First-principles data

* cubic K2SiF6 [Fm-3m], electrons: r2SCAN+SOC absolute Seebeck coefficient S(T = 600 K) at doping level N = 1e+18 cm⁻³ -510 μV K⁻¹, absolute Seebeck coefficient S(T = 600 K) at doping level N = 1e+19 cm⁻³ -314 μV K⁻¹, absolute Seebeck coefficient S(T = 600 K) at doping level N = 1e+20 cm⁻³ -136 μV K⁻¹
* ordered Sr1.25Ca0.75Si [Pm], electron transport: r2SCAN+SOC (remark: The undoped crystal's own electrons and holes change the coefficient by 10 μV/K or more up to 10¹⁹ per cm³ at 900 K, and the second set's often at heavier doping and lower temperature too. Those values hang on the gap, and on giving electrons and holes the same relaxation time. r2SCAN usually makes a gap too narrow. HSE06 gives these bands a gap of 0.84 eV) absolute Seebeck coefficient S(T = 600 K) at doping level N = 1e+18 cm⁻³ -447 μV K⁻¹, absolute Seebeck coefficient S(T = 600 K) at doping level N = 1e+19 cm⁻³ -260 μV K⁻¹, absolute Seebeck coefficient S(T = 600 K) at doping level N = 1e+20 cm⁻³ -111 μV K⁻¹, absolute Seebeck coefficient S(T = 600 K) at doping level N = 1e+21 cm⁻³ -68 μV K⁻¹
* ordered CdTe0.5Se0.5 [I-42d], free holes: r2SCAN+SOC (remark: The undoped crystal's own electrons and holes change the coefficient by 10 μV/K or more up to 10¹⁸ per cm³ at 900 K, and the second set's often at heavier doping and lower temperature too. Those values hang on the gap, and on giving electrons and holes the same relaxation time. r2SCAN usually makes a gap too narrow. HSE06 gives these bands a gap of 1.27 eV) absolute Seebeck coefficient S(T = 600 K) at doping level N = 1e+18 cm⁻³ 591 μV K⁻¹, absolute Seebeck coefficient S(T = 600 K) at doping level N = 1e+19 cm⁻³ 394 μV K⁻¹, absolute Seebeck coefficient S(T = 600 K) at doping level N = 1e+20 cm⁻³ 209 μV K⁻¹, absolute Seebeck coefficient S(T = 600 K) at doping level N = 1e+21 cm⁻³ 78 μV K⁻¹
* ZnGeF6 [R-3], free holes: HSE06+SOC (remark: The holes are so heavy that they may hop rather than move in bands, which the calculation assumes) absolute Seebeck coefficient S(T = 600 K) at doping level N = 1e+18 cm⁻³ 902 μV K⁻¹, absolute Seebeck coefficient S(T = 600 K) at doping level N = 1e+19 cm⁻³ 704 μV K⁻¹, absolute Seebeck coefficient S(T = 600 K) at doping level N = 1e+20 cm⁻³ 505 μV K⁻¹, absolute Seebeck coefficient S(T = 600 K) at doping level N = 1e+21 cm⁻³ 307 μV K⁻¹